Ta₂Te₃(201̄) (C2/m)/hafnium oxide (100) (P4₂/nmc) was studied in r²SCAN+rVV10 with HSE06 band edges (remark: this method failed a lab check: a barrier's change between two metals on one substrate), where its n-type SBH equals 4.11 eV and its p-type SBH equals 2.19 eV.